Simulation summary

Crystal; Symmetry; System; Theory; Longest Br–neighbour distance in the first coordination sphere [angstrom]; out-of-plane strain ε⊥ for the (010) orientation [%]
TlNbOBr4; C2; biaxially strained by +0.8% in the (010) plane; r2SCAN+rVV10; 2.566; -0.289